Crystal	Symmetry	System	Functional	Remark	Result	expt.
Cu2HgSiTe2Se2	Fmm2	-	r2SCAN+rVV10	-	gap slope with pressure 15.7 meV/GPa; calculated gap slope with log volume -0.96 eV; calculated least direct gap slope with log volume -1.76 eV; hydrostatic bulk modulus 61.0 GPa	-
Dy2O2(SO4)	C2/c	-	DFT-r2SCAN	-	highest phonon frequency 1240 cm-1; highest longitudinal phonon frequency at gamma 1240 cm-1; mean phonon frequency 438 cm-1; Debye temperature of the mean phonon frequency 841 K; widest phonon gap 325 cm-1; zero point energy 81.5 meV/atom	-
CaMg5Se6(11-1) surface	C2/m	Se termination above 2 Mg, from the bulk band edges	DFT-r2SCAN	-	surface electron affinity 3.53 eV	-
LiB2C2	P-3m1	-	DFT-r2SCAN	-	net moment 0.00 μB/atom	-
Ba2Lu2O5	Ima2	at 600 K	DFT-r2SCAN	-	median free path (heat carriers) 20 nm; median speed (heat carriers) 2.3 km/s; median lifetime (heat carriers) 7.3 ps	-
Li5Cu6(P2O7)4	P-1	-	r2SCAN+U	-	volume 10.7 Å³/atom	-
K2Ti4O9	C2/m	(100) surface	r2SCAN+rVV10	-	surface energy 0.45 J/m2	-
SnGe(PO4)2	C2/m	-	DFT-r2SCAN	-	bulk modulus 88 GPa	-
SrPdSi	P213	-	DFT-r2SCAN	-	elastic constant (C11) 96.6 GPa; elastic constant (C12) 63.6 GPa; elastic constant (C44) 33.0 GPa	-
TaNiB	P21/m	-	DFT-r2SCAN	-	unscreened plasma energy of free electrons 2.01 eV; least unscreened plasma energy over polarisations 1.49 eV; lowest plasmon 22.05 eV; sunlight absorbed by an opaque piece 46 %; daylight through a 10 nm film 18 %; width of hyperbolic range 0.00 eV	-
IrCoSi2	P21	-	MACE-MPA-0 (machine-learned potential)	-	lowest optical phonon at the zone centre (negative if imaginary) 94.13 cm⁻¹	-
Sc2Co3Ru	P63/mmc	-	DFT-r2SCAN	-	quadrupole coupling size (Co) 22.2 MHz; highest NQR line (Co) 4.52 MHz; field gradient Vzz (Ru) -6.42 ×10²¹ V/m²; field gradient's asymmetry (Ru) 0.00; quadrupole coupling size (Ru) 71.4 MHz; highest NQR line (Ru) 21.4 MHz	-
Sr2Rh3PdSb4	P-4m2	-	DFT-r2SCAN	-	unscreened plasma energy of free electrons 4.21 eV; least unscreened plasma energy over polarisations 2.85 eV; lowest plasmon 14.27 eV; plasmonic quality −ε1/ε2 at 633 nm 0.48; sunlight absorbed by an opaque piece 41 %; daylight through a 10 nm film 48 %	-
Zr3CrAl2C2	P3m1	-	PBEsol+DMFT	-	largest lasting moment of a d shell in the paramagnet 1.058 μB; largest instantaneous moment of a d shell 2.257 μB; mass enhancement of the quasiparticles 1.633	-
β-(AlxGa1−x)2O3 (x = 0.125)/β-Ga2O3 heterojunction on a (−201) β-Al0.75Ga1.25O3 substrate	-	-	a dielectric-dependent hybrid + SOC	-	electron barrier from the first layer into the second -0.176 eV; calculated first layer's gap 5.419 eV; calculated second layer's gap 5.210 eV	-
La2Pd4CuSi3	P-4m2	-	DFT-r2SCAN	-	reflectance (450 nm) 48 %; reflectance (550 nm) 45 %; reflectance (633 nm) 49 %; reflectance (650 nm) 51 %	-
Ga2Ti5N3	R-3m	-	DFT-r2SCAN	-	states at the Fermi level 0.56 per eV per atom	-
HfCu4Zn5	P4/mmm	-	DFT-r2SCAN	-	mean Bader charge (Hf) 0.98 e; mean Bader charge (Cu) -0.18 e; mean Bader charge (Zn) -0.05 e	-
Nb12Ga3Si	Pmmm	-	DFT-r2SCAN	-	nearest neighbours (Nb–Nb) 2.51 Å; nearest neighbours (Nb–Si) 2.83 Å; nearest neighbours (Nb–Ga) 2.87 Å	-
MoB2	P63/mmc	-	DFT-HSE06	-	energy of formation -0.46 eV/atom	MoB2 (hexagonal, P6/mmm): formation enthalpy -96.2 kJ/mol (298 K)
Tl3YF6	P21/c	-	DFT-r2SCAN	-	net moment 0.00 μB/atom	-
78.8HfO2·21.2Al2O3 glass	-	-	r2SCAN+rVV10	a learned potential made the glass	mean Born charge (Al) 2.98 e; mean Born charge (Hf) 4.86 e; mean Born charge (O) -2.31 e	-
ordered Sn0.5Ge0.25Si0.25	R-3m	+2.4% biaxial strain in the (11-20) plane	DFT-r2SCAN	-	density of states within about 0.2 eV of the Fermi level 0.121 states/eV per atom; mean in-plane stress, positive in tension 2.620 GPa	-
YB	Cmcm	-	r2SCAN+rVV10	-	states at the Fermi level 0.61 per eV per atom	-